Calculated properties

Ba2AgCu (P4/mmm) by PET-MAD-S 1.6 (machine-learned potential) → conventional cell volume (Z = 1) 126.3 Å³, volume per atom 31.57 Å³
K2W(O2)4 (R-3c) by r²SCANh → unit cell volume (hexagonal axes) 2950 Å³, number of atoms in the cell 198, volume per atom 14.90 Å³
Sc2Mg3Ti2B12N (R3m) by r2SCAN → volume of the conventional unit cell (hexagonal axes) 570.0 Å³, number of formula units Z 3
CsK2ScP2O8 (P-3m1) by HSEsol → cell volume V 201.6 Å³, number of formula units Z 1